Calculated properties

ScAl2CON (R-3m); r²SCAN; mean on site force constant (Sc): 229 N/m; mean on site force constant (Al): 300 N/m; mean on site force constant (C): 273 N/m; mean on site force constant (O): 220 N/m; mean on site force constant (N): 309 N/m
CaGa₄La (#71); r²SCAN; unscreened plasma energy of free electrons: 2.71 eV; least unscreened plasma energy over polarisations: 1.88 eV; lowest plasmon: 13.01 eV; plasmonic quality −ε1/ε2 at 633 nm: 0.08; sunlight absorbed by an opaque piece: 48 %; daylight through a 10 nm film: 33 %
6H-ZnS (P63mc), interstitial Zn; HSE (remark: further charges may be stable); transition level above valence band (+2/+1): 2.33 eV; transition level below conduction band (+2/+1): 1.06 eV; transition level above valence band (+1/0): 2.47 eV; transition level below conduction band (+1/0): 0.92 eV
chalcopyrite magnesium silicon phosphide, gap: G0W0, wavelength: 589, thickness: 500; r2SCAN with independent particles and G0W0's gap, at long wavelengths; long-wave refractive index by independent particles: 2.696; long-wave birefringence by independent particles: 0.017
H₅InK₂ (#123); DFT-LDA; volume: 15.9 Å³ per atom
Ba₃Fe₂O₉W (#164), evaluated at temperature T = 600 K; r2SCAN+U; lattice thermal conductivity (a): 2.5 W/(m K); lattice thermal conductivity (b): 2.5 W/(m K); lattice thermal conductivity (c): 2.7 W/(m K)
Nb₂O₈Sr₃ (#166); r²SCAN; mean Bader charge (Sr): 1.66 e; mean Bader charge (Nb): 2.65 e; mean Bader charge (O): -1.29 e
Pt₅RhZn₆ (#10); r²SCAN; states at the Fermi level per eV per atom of its element (Rh 4d): 0.48; states at the Fermi level per eV per atom of its element (Pt 5d): 0.19; states at the Fermi level per eV per atom of its element (Zn 3d): 0.010
NaCmBr4 (P-1); r2SCAN+rVV10 shifted to the HSE06 gap; refractive index at long wavelengths: 1.87; electronic permittivity: 3.49; refractive index at 589 nm: 1.90; birefringence at long wavelengths: 0.032; birefringence at 589 nm: 0.035; Abbe number: 34
CuInS₂SeZr (#63), free holes; r2SCAN + SOC (remark: The undoped crystal's own electrons and holes change the coefficient by 10 μV/K or more up to 10¹⁸ per cm³ at 600 K and up to 10¹⁹ at 900 K, and the second set's often at heavier doping and lower temperature too. Those values hang on the gap, and on giving electrons and holes the same relaxation time. r2SCAN usually makes a gap too narrow); Seebeck coefficient at 900 K (doping 1e+18 per cm³): 1 μV/K; Seebeck coefficient at 900 K (doping 1e+19 per cm³): 279 μV/K; Seebeck coefficient at 900 K (doping 1e+20 per cm³): 300 μV/K; Seebeck coefficient at 900 K (doping 1e+21 per cm³): 122 μV/K
TiSi4C5 (I-4), +3.6% biaxial strain in the (001) plane; r²SCAN; energy relative to the unstrained cell: 28.74 meV/atom; mean in-plane stress, positive in tension: 11.31 GPa
Mn₂Rb₂Se₆U (#12); r2SCAN+rVV10; magnetisation: 0.37 T; spin polarisation at Fermi level: 100 %
BiIn₇ (#139); r²SCAN; calculated band gap with spin-orbit coupling: 0.00 eV
AgAu₃InLa (#160); r²SCAN; highest zone-centre vibration of the computed cell: 199.5 cm⁻¹
TaW2ReP4 (C2); SevenNet-0 (machine-learned potential); lowest optical phonon at the zone centre (negative if imaginary): 14.13 cm⁻¹
Ag₄AlAu₄ (#139); r²SCAN; states at the Fermi level per eV per atom of its element (Ag 4d): 0.048; states at the Fermi level per eV per atom of its element (Au 5d): 0.073; states at the Fermi level per eV per atom of its element (Al 3p): 0.44
CN₃Zr₄ (#164); HISS; calculated band gap: 0.00 eV
PbY2O2 (I4/mmm); r2SCAN+rVV10; volume: 20.4 Å³ per atom
AgGa₄La₂Pd₃ (#115); r²SCAN; electrons per atom (filled shells, La 5d): 2.0; band centre from the Fermi level (filled shells, La 5d): -2.32 eV; electrons per atom (filled shells, La 4f): 0.2; band centre from the Fermi level (filled shells, La 4f): -1.71 eV; electrons per atom (filled shells, Pd 4d): 9.2; band centre from the Fermi level (filled shells, Pd 4d): -3.37 eV
C₉H₁₄BrN (#4); r2SCAN+rVV10; mean Bader charge (C): 0.00 e; mean Bader charge (H): 0.13 e; mean Bader charge (N): -1.14 e; mean Bader charge (Br): -0.75 e
C₂Ga₂TaTi₃ (#156); r²SCAN; states at the Fermi level: 0.37 per eV per atom
AgCuLaMg (#216); r²SCAN; plasma frequency: 4.89 eV; rms Fermi velocity: 4.07 ×10⁵ m/s; resistivity times mean free path: 9.68 ×10⁻¹⁶ Ω m²
TaSe₂ (tantalum diselenide), substitutional Nb impurity at the Ta site in a sheet, 1 out of 12; r²SCAN; work function: 5.57 eV
Bi₂₇.₈Ga₉Pb₄.₁O₅₉.₂ glass; r2SCAN+rVV10 (remark: a learned potential made the glass; this method failed its lab check; its conductivities tend to be low); Allen-Feldman thermal conductivity at 300 K: 0.433 W/(m K); thermal diffusivity at 300 K: 0.223 mm²/s
ordered YTe₀.₅S₀.₅ (#160); GGA-PBEsol (remark: without LO-TO splitting); top optical phonon: 314 cm⁻¹
LaTaN2S (P4mm); r²SCAN; field gradient Vzz (La): 4.39 ×10²¹ V/m²; field gradient's asymmetry (La): 0.00; quadrupole coupling size (La): 21.9 MHz; highest NQR line (La): 4.69 MHz; field gradient Vzz (Ta): 39.2 ×10²¹ V/m²; field gradient's asymmetry (Ta): 0.00
LaIrSi-type AsBaPt, interchange of one As atom and one Pt atom, charge: 0; r2SCAN+rVV10; energy to exchange two nearby atoms: 1.89 eV
KAuO₂ (potassium aurate) (#63); DD-r2SCANH; calculated band gap: 4.38 eV
CaPt3Ge (P4mm); r²SCAN; calculated band gap with spin-orbit coupling: 0.00 eV
ClF₂Rb (#166), lattice parameters set to KClF₂ values; GGA-PBEsol; lowest optical phonon at the zone centre (negative if imaginary): 84.84 cm⁻¹; mean electronic relative permittivity: 2.191; long-wavelength refractive index (mean over directions): 1.480; birefringence (extraordinary less ordinary index): 0.249
HfN₂Zn (#166); AM05 (remark: doubtful); mean electron mass: 0.48 electron masses
ordered Sr₀.₂₅Ca₀.₇₅Au (#156); r²SCAN; elastic constant C33: 29.80 GPa; elastic constant C44: 8.98 GPa; Poisson's ratio (Hill average): 0.400; longitudinal speed of sound in a polycrystal: 2.458 km/s; transverse speed of sound in a polycrystal: 1.002 km/s; elastic Debye temperature: 108.1 K